r2SCAN+rVV10 gives amorphous Sn-Ga-Zn-O (cation ratio Sn:Ga:Zn = 42:38:20) (remark: a learned potential made the glass) a density of 6.001 g/cm³, a Young's modulus of 126.441 GPa, a mean coordination of the cations of 5.167, a mean bond length of 1.997 Å and a formation energy of -1.817 eV/atom.

r²SCAN predicts that La2Fe17C2 [C2/m] has a states at the Fermi level of 0.53 per eV per atom.

r²SCAN gives LuNi2Ge2 [I4/mmm] a resistivity at 300 K (a) of 30 μΩ cm and a resistivity at 300 K (c) of 16 μΩ cm.

r2SCAN+rVV10 gives CrMo2Te6 [C2/m] an exfoliation energy of 22.2 meV/Å², an exfoliation energy of 87 meV/atom, an exfoliation energy without relaxing the layer of 28.5 meV/Å², a layer states at Fermi level of 0.24 per eV per atom and a layer work function of 4.96 eV.

r²SCAN gives hexagonal Ti3Rh2In3(0001) surface [P-62m, No. 189] (a half-occupied layer of Ti termination above Rh2In3) a surface energy of 1.71 J/m2.

r2SCAN + SOC predicts that holes in the valence band of triclinic TeSe3O [P1, No. 1] (remark: The undoped crystal's own electrons and holes change the coefficient by 10 μV/K or more up to 10¹⁸ per cm³ at 900 K, and the second set's often at heavier doping and lower temperature too. Those values hang on the gap, and on giving electrons and holes the same relaxation time. r2SCAN usually makes a gap too narrow. HSE06 gives these bands a gap of 1.70 eV) has a highest power factor over relaxation time (300 K) of 5.8 ×10¹⁰ W/(m K² s), a highest power factor over relaxation time (600 K) of 15 ×10¹⁰ W/(m K² s) and a highest power factor over relaxation time (900 K) of 21 ×10¹⁰ W/(m K² s).

r2SCAN+U shifted to the HSE06 gap gives FeTaO4 [Cmm2] a refractive index at 589 nm (along a) of 2.36, a refractive index at 589 nm (along b) of 2.26 and a refractive index at 589 nm (along c) of 2.40.

HSE06 gives triclinic Mg2MnN3 [P-1, No. 2] (-1% uniaxial strain parallel to [001]) (remark: doubtful: the step to a band edge, which was taken from another method's bands, may not hold here) a theoretical smallest direct gap of 2.078 eV.

r2SCAN+rVV10 gives monoclinic Sr2Br3Cl [C2/m, No. 12] an electrons per atom (filled shells, Br 4p) of 5.8, a band centre from the valence band top (filled shells, Br 4p) of -0.97 eV, an electrons per atom (filled shells, Cl 3p) of 5.8 and a band centre from the valence band top (filled shells, Cl 3p) of -2.17 eV.

r²SCAN gives monoclinic ZrPd8Sn2 [C2/m, No. 12] a states at the Fermi level of 0.42 per eV per atom.

GW (G0W0 from r2SCAN) gives monoclinic WO3 [P21/c, No. 14] a theoretical least direct gap of 3.12 eV, a quasiparticle weight at valence top of 0.73, a quasiparticle weight at conduction bottom of 0.79, a theoretical band gap with spin-orbit coupling of 3.05 eV and a theoretical least direct gap with spin-orbit coupling of 3.05 eV. When it is measured, the smallest direct gap is 3.5 eV (direct optical gap, photoelectrochemical) and the band gap is 2.6 eV (bulk).

r²SCAN predicts that rhombohedral LiBa4Tl3 [R-3m, No. 166] has a sizes of spin moments (with spin-orbit coupling, Tl) of 0.28 μB.